Computed values

| compound | space group | theory | result |
|---|---|---|---|
| monoclinic ordered Ba₁.₅Sr₀.₅C₃ | Pm, No. 6 | r²SCAN+rVV10 | unit cell volume (10 atoms) 222.3 Å³; volume per atom 22.23 Å³ |
| rhombohedral GaLu₂InO₆ | R3, No. 146 | PBE+D3 | unit cell volume (hexagonal axes, 30 atoms) 379.9 Å³ |
| orthorhombic Ta₂TcB₂ | Pmmn, No. 59 | r2SCAN | unit cell volume (Z = 4) 237.0 Å³ |
| monoclinic NaFeVTe₃ | P2₁/m, No. 11 | r2SCAN | volume of the unit cell 310.6 Å³; number of atoms in the cell 12 |
| PdAu | R-3m | PBEsol | cell volume (hexagonal axes, Z = 3) 95.51 Å³ |
| B2 CoFe | - | PBEsol | volume of the conventional unit cell (2 atoms) 21.93 Å³ |
| tetragonal Sc₂TiN₃ | I4/mmm, No. 139 | PBEsol | cell volume V (12 atoms) 125.2 Å³ |
| Ti5W2 | I4/mmm | PET-OMat-S (machine-learned potential) | unit cell volume (Z = 2) 236.9 Å³ |
| orthorhombic TaMoTe₃I | Pmna, No. 53 | r²SCAN+rVV10 | cell volume 642.0 Å³; number of atoms in the cell 24 |
| monoclinic InIBr | C2/c, No. 15 | r²SCAN+rVV10 | unit cell volume 920.2 Å³; number of atoms in the cell 24 |
| hexagonal silver chloride | P6₃mc, No. 186 | GFN1-xTB (tight binding) | unit cell volume 110.7 Å³; number of formula units Z 2 |
| tetragonal lithium aluminum disulfide | P-4m2, No. 115 | r²SCAN+D3(BJ) | conventional cell volume 77.04 Å³; number of formula units Z 1 |
| orthorhombic LiRhSi | Pnma, No. 62 | r2SCAN | volume of the conventional unit cell 175.0 Å³; number of formula units Z 4; volume per atom 14.58 Å³ |
| cristobalite-like germanium diselenide | I-42d, No. 122 | r²SCAN+rVV10 | cell volume V 323.5 Å³; number of formula units Z 4 |
| monoclinic Nb₃MoAs₆ | Cm, No. 8 | r2SCAN | cell volume V (20 atoms) 376.5 Å³; volume per atom 18.83 Å³ |
| WPdTe3Se | P3m1 | vdW-DF3-opt2 | unit-cell volume 146.0 Å³; number of atoms in the cell 6 |
| SrPu4O12 | C2/m | r²SCAN+U | conventional cell volume 575.3 Å³; number of formula units Z 2; volume per atom 16.92 Å³ |
| rhombohedral PbSnS₂ | R-3m, No. 166 | PBEsol | cell volume V (hexagonal axes, 12 atoms) 294.7 Å³ |
| tetragonal Sr₂CrZn₂As₂O₂ | I4/mmm, No. 139 | r2SCAN | cell volume V 315.9 Å³; number of atoms in the cell 18 |
| 1T-Li₂MnO₂ | - | PBEsol | cell volume 45.52 Å³; number of atoms in the cell 5; volume per atom 9.103 Å³ |
| orthorhombic InAlGa₂Sb₄ | Pmm2, No. 25 | PBE | volume of the unit cell (8 atoms) 253.1 Å³; volume per atom 31.64 Å³ |
| hexagonal CdGa₃As₃Te | P6₃mc, No. 186 | r2SCAN | unit cell volume (16 atoms) 411.7 Å³ |
| Cs2AgPdCl5 | P4/mmm | HSE06 | unit cell volume (9 atoms) 282.7 Å³; volume per atom 31.41 Å³ |
| trigonal AgAuNiSn | P3m1, No. 156 | HISS+SOC | cell volume (Z = 1) 69.80 Å³ |